Simulation summary

We ran DFT (r2SCAN) on Ca3Ta4N8 [R-3m] and found that its unit-cell volume (hexagonal axes, Z = 3) is 568.8 Å³ and its volume per atom is 12.64 Å³.
We ran DFT (r2SCAN) on tetragonal Ga₄Ti₂Ca [I4/mmm] and found that its unit-cell volume (14 atoms) is 248.3 Å³.
We ran PET-OMAD-S (machine-learned potential) on zinc-blende SnGe and found that its unit-cell volume is 228.1 Å³ and its number of atoms in the cell is 8.
When tetragonal Pt₅Cr [P4/mmm] is calculated with DFT (r2SCAN), the unit-cell volume (6 atoms) is 90.06 Å³.
When rhombohedral PbGe₂I₆ [R3̄] is calculated with r²SCAN+rVV10, the unit-cell volume (hexagonal axes) is 1020 Å³ and the number of atoms in the cell is 27.
We ran DFT-LDA on tetragonal PdNbTa [P4/nmm] and found that its unit-cell volume (Z = 2) is 97.38 Å³.
When tetragonal AgPtSc [P4/nmm] is calculated with DFT (r2SCAN), the unit-cell volume is 107.9 Å³ and the number of atoms in the cell is 6.
We ran PET-OMat-S (machine-learned potential) on trigonal Pb₅Ge₄Si₃ [P3m1] and found that its unit-cell volume (Z = 1) is 358.3 Å³.
We ran DFT-LDA on tetragonal AlGa₃Sb₄ [P4̄m2] and found that its unit-cell volume (8 atoms) is 223.4 Å³ and its volume per atom is 27.93 Å³.
We ran r²SCANh on orthorhombic Hg₂K₂Sb₂Te₅Se [Pmn2₁] and found that its unit-cell volume is 899.0 Å³, its number of formula units Z is 2 and its volume per atom is 37.46 Å³.
We ran PET-OMat-S (machine-learned potential) on tetragonal NbTiC₂ [P4/mmm] and found that its unit-cell volume (4 atoms) is 43.43 Å³ and its volume per atom is 10.86 Å³.
When orthorhombic Pt₄LaCa [Immm] is calculated with r²SCAN+SOC, the unit-cell volume (Z = 2) is 267.1 Å³.
When tetragonal PbV₂ [I4/mmm] is calculated with PET-OMat-S (machine-learned potential), the unit-cell volume is 102.2 Å³, the number of formula units Z is 2 and the volume per atom is 17.03 Å³.
We ran DFT-LDA on tetragonal Y₂La₂Ge₂O [I4/mmm] and found that its unit-cell volume (14 atoms) is 322.3 Å³.
We ran MACE-MPA-0+D3(BJ) (machine-learned potential) on tetragonal Li₂CsAsO₄ [I4̄2m] and found that its unit-cell volume (Z = 2) is 236.8 Å³ and its volume per atom is 14.80 Å³.
When Sr3CdIrO6 [R-3c] is calculated with MACE-MPA-0 (machine-learned potential), the unit-cell volume (hexagonal axes, 66 atoms) is 978.2 Å³.
We ran optPBE-vdW on Si [P42/mnm] and found that its unit-cell volume is 281.4 Å³ and its number of atoms in the cell is 12.
We ran DFT (r2SCAN) on Pt3Si [Pnma] and found that its unit-cell volume is 237.5 Å³ and its number of atoms in the cell is 16.
We ran DFT (r2SCAN) on fcc Pd and found that its unit-cell volume is 59.92 Å³, its number of atoms in the cell is 4 and its volume per atom is 14.98 Å³.
When CaCdBr4 [C2/m] is calculated with PBE+D3(BJ), the unit-cell volume (12 atoms) is 365.6 Å³.
When orthorhombic HgCd₂MgSe₄ [Amm2] is calculated with DFT (PBE), the unit-cell volume is 468.8 Å³, the number of formula units Z is 2 and the volume per atom is 29.30 Å³.
When tetragonal Hf₂LaCsO₆ [P4/mmm] is calculated with DFT (PBE), the unit-cell volume is 144.7 Å³ and the number of formula units Z is 1.
When rhombohedral ZnPt₄Zr₂Mg [R3̄m] is calculated with DFT (r2SCAN), the unit-cell volume (hexagonal axes) is 406.2 Å³ and the number of formula units Z is 3.
We ran DFT (r2SCAN) on Na6SnAs [P-6m2] and found that its unit-cell volume is 221.7 Å³, its number of atoms in the cell is 8 and its volume per atom is 27.71 Å³.